First-principles data

Compound, Symmetry, Method, Result
Cs3NaNp3S8, R-3m, r2SCAN+rVV10, calculated smallest direct gap 1.12 eV; calculated band gap with SOC 0.86 eV
Tl2ScNpS4, P2/m, r2SCAN+rVV10, calculated smallest direct gap 0.65 eV
TlCr3O8, C2/m, HSE06, calculated smallest direct gap 3.28 eV; density ρ 4.25 g/cm^3; energy above the convex hull of competing phases 11 meV/atom
LaAlWO6, P312, HSE06, calculated smallest direct gap 4.60 eV; calculated band gap with SOC 4.53 eV; calculated direct band gap with SOC 4.53 eV
GeF4, I4/mmm, HSE06, calculated smallest direct gap 6.68 eV; calculated band gap with SOC 6.44 eV
KNaAuP, P2_1/m, HSE06, calculated smallest direct gap 1.36 eV; calculated band gap with SOC 1.02 eV; calculated direct band gap with SOC 1.27 eV
NaLa2OsO6, P2_1/c, HSE06, calculated smallest direct gap 2.58 eV
CaGa2Te4, Cccm, HSE06, calculated smallest direct gap 1.18 eV; calculated band gap with SOC 0.79 eV; calculated direct band gap with SOC 1.12 eV